When Ce2ZrSe5 (Pnma) is calculated with r2SCAN, the net moment is 0.25 μB per atom.
We ran DSH on Cs2CuAuC4 (P4/mmm) and found that its calculated smallest direct gap is 4.152 eV.
We ran r2SCAN+rVV10 and r2SCAN on ZnBeTe2 (Pmc21) and found that its elastic constant (C11) is 101 GPa, its elastic constant (C12) is 37.5 GPa, its elastic constant (C13) is 25.1 GPa, its elastic constant (C22) is 104 GPa, its elastic constant (C23) is 26.4 GPa and its elastic constant (C33) is 123 GPa.
We ran r2SCAN on hcp cobalt (calculated at 300 K) (remark: metallic, and in good metals electrons carry most of the heat; the lattice part leaves out scattering by electrons, so may be too high) and found that its lattice thermal conductivity (a) is 25 W/(m K), its lattice thermal conductivity (b) is 25 W/(m K) and its lattice thermal conductivity (c) is 21 W/(m K). In the lab, Co (P63/mmc) shows a thermal conductivity of 105 W/(m K) (273 K) and a thermal conductivity of 100 W/(m K) (300 K).
We ran r2SCAN+rVV10 on the NdTe(100)/CdO(100) interface and found that its shortest distance across is 2.22 Å and its interface dipole is -0.59 eV.
We ran r2SCAN+D3(BJ)-ATM on Sc2AsTe (P63/mmc) ((0001) plane strained biaxially by -2%) and found that its volume is 22.0 Å³ per atom.
When a nickel atom occupying a zinc lattice site in HgZnS2 (P-4m2) (optimal growth conditions for forming the defect) is calculated with r2SCAN with HSE06 band edges (remark: further charges may be stable), the formation energy with Fermi level in mid gap is 0.37 eV.
We ran r2SCAN on Zn2As2O7 (zinc pyroarsenate) (C2/c) and found that its shear modulus is 37.5 GPa, its Young's modulus is 95.8 GPa, its Poisson ratio is 0.28, its density is 4.79 g/cm³, its hydrostatic bulk modulus is 55.3 GPa and its universal anisotropy index is 1.5.